Computed values

* ZrAgSi (P6̄m2): r2SCAN lightness in the CIE L*a*b* color space 76, a* -1, b* (CIELAB color) 3, C* (CIELAB color) 3
* Co4H (P-3m1), double counting: fixed, kelvin: 600: r²SCAN+DMFT at 600 K with a fixed double counting magnetic-ion contribution to the states at the poorer edge of the DMFT gap (0 if there is no gap or a wide band sets it) 0.00 %
* Ca3Ni7B2 (R-3m), electrons: HSE06 + spin-orbit coupling thermopower at 600 K for a doping level of 1e+18 cm⁻³ -29 uV/K, thermopower at 600 K for a doping level of 1e+19 cm⁻³ -29 uV/K, thermopower at 600 K for a doping level of 1e+20 cm⁻³ -31 uV/K, thermopower at 600 K for a doping level of 1e+21 cm⁻³ -35 uV/K
* CsAmCdPo3 (Cmcm): r²SCAN+rVV10 volume per atom 39.9 Å3/atom